{"compound": "B8 AlAs", "method": "r2SCAN", "DOS within ~0.2 eV of E_F [states/eV per atom]": 0.161, "⟨v_F⟩ [10⁵ m/s]": 7.124}
{"compound": "VSe2", "space_group": "P-6m2, #187", "system": "two-dimensional structure, 3 layers thick", "method": "optB88-vdW", "DOS within ~0.2 eV of E_F [states/eV per atom]": 0.351, "spin polarisation near the Fermi level [%]": -61.93, "largest on-site spin moment [μ_B]": 1.006}
{"compound": "CuGeOS", "space_group": "P4/nmm, #129", "method": "LDA", "DOS within ~0.2 eV of E_F [states/eV per atom]": 0.343}
{"compound": "CaMgZn2In", "space_group": "I-4m2, #119", "method": "LDA", "remark": "doubtful: it relaxed to a cell whose proportions differ from the given one's by over 8%", "DOS within ~0.2 eV of E_F [states/eV per atom]": 0.508, "elastic constant C11 [GPa]": 58.03, "elastic constant C12 [GPa]": 69.60, "elastic constant C13 [GPa]": 47.29, "elastic constant C33 [GPa]": 92.25, "elastic constant C44 [GPa]": 34.61}
{"compound": "BaIr4Si4", "space_group": "I4/m", "method": "vdW-DF3-opt2", "DOS within ~0.2 eV of E_F [states/eV per atom]": 0.310}
{"compound": "Au2CuSn3", "space_group": "Cmcm, #63", "system": "(110) surface, 8.3 Å thick layer", "method": "PBEsol", "DOS within ~0.2 eV of E_F [states/eV per atom]": 0.441}
{"compound": "Pb2Fe2OS2F2", "space_group": "I4/mmm", "system": "-3% biaxial strain in the (001) plane", "method": "r2SCAN", "remark": "doubtful: the run may have ended in a false, metastable or unconverged electronic or spin state", "DOS within ~0.2 eV of E_F [states/eV per atom]": 0.222, "spin polarisation near the Fermi level [%]": -97.26}
{"compound": "Ir3In2Al", "space_group": "P4/mmm, #123", "method": "PBEsol", "DOS within ~0.2 eV of E_F [states/eV per atom]": 0.325}
{"compound": "Cr3Co", "system": "(001) film, about 8 Å thick ({110} on the underlying cubic axes), with Ni for the outermost Co", "method": "PBEsol", "remark": "doubtful", "DOS within ~0.2 eV of E_F [states/eV per atom]": 1.166, "spin polarisation near the Fermi level [%]": 32.89, "largest on-site spin moment [μ_B]": 1.703}